Calculated properties

| formula | space group | system | experiment | method | remark | calculated band gap [eV] |
|---|---|---|---|---|---|---|
| BaGeF | R-3m | - | - | HSE | - | 0.09 |
| Co2CdTlCl8 | P-1 | - | - | HSE | - | 0.29 |
| B2PAs | P3m1 | +2.4% biaxial strain in the (0001) plane, other dimensions held | - | HSE06@PBE | - | 1.63 |
| Ge2AsTe6 | C2/c | - | - | HSE | - | 0.00 |
| thallium(I) orthovanadate | Imm2 | +1.5% uniaxial strain along [100] | - | HSE | - | 3.35 |
| Y2GeCl2 | P-3m1 | sheet, 1 layer | - | DFT-LDA | doubtful: the gap is so narrow that the bands may be crossed or inverted | 0.09 |
| NbPbF7 | P21/m | - | - | HSE | - | 5.86 |
| Ni4Co3 | I4/mmm | at 6 GPa | - | r²SCAN | - | 0.00 |
| SnSTe | Cm | - | - | DFT-LDA | - | 0.00 |
| LaCsO2 | P63/mmc | - | - | r2SCANh | - | 4.11 |
| Na2YBiTe4 | P2/m | - | - | GW (G0W0 from r2SCAN) | - | 2.16 |
| Pt5Co4Fe | Pmmm | - | - | r²SCAN | - | 0.00 |
| lithium pyrosilicate | P-421m | - | - | HSE | - | 6.71 |
| GeBi2Sb2Te7 | P-3m1 | -0.75% uniaxial strain along [11-20] | - | rev-vdW-DF2 | - | 0.25 |
| AlGaIn2As2P2 | Cm | - | - | DD-RSH-CAM | - | 1.59 |
| Hg0.743Zn0.257Te | F-43m | random alloy | - | HSE | - | 0.47 |
| GeBiSbSe4 | Cm | - | - | sX-LDA | - | 0.30 |
| cesium silver antimony chloride double perovskite | - | - | - | r2SCAN+rVV10 | - | 1.56 |
| HgCd3STe3 | Pm | at 3 GPa | - | DFT-LDA | doubtful: the gap is so narrow that the bands may be crossed or inverted | 0.04 |
| NiMgSiO4 | Pnma | - | - | HSE | - | 5.57 |
| RuZnSr2O6 | P21/c | - | - | HSE | - | 0.91 |
| SnCu3Li5Na6Te9 | C2221 | - | - | HSEsol | - | 1.03 |
| AuAgAs2O4 | Pm | - | - | DFT-LDA | - | 1.29 |
| YCaSbS | R3m | - | - | HSE | doubtful | 0.20 |
| In2Ti2N | R-3m | - | - | r2SCAN+SOC | - | 0.00 |
| SrBi2Nb2O9 | Cmc21 | - | band gap 3.43 eV (orthorhombic) | SCAN | - | 2.85 |
| Bi2Pb5Te2Se6 | P-3m1 | - | - | r2SCAN+rVV10 | - | 0.56 |
| CdPb4Te5 | P-6m2 | - | - | GW (G0W0 from r2SCAN) | - | 0.61 |
| In2Ni2Ca(110) surface | C2/m | 11.1 Å film | - | r2SCAN+rVV10 | - | 0.00 |
| HgZn2SnS4 | P-42m | - | - | r2SCAN+rVV10 | doubtful: the gap is so narrow that the bands may be crossed or inverted | 0.05 |
| Ce3LiNa3S8 | R-3m | - | - | HSE | - | 1.76 |
| beta-cobalt tetraborate | - | - | - | HSE | - | 5.12 |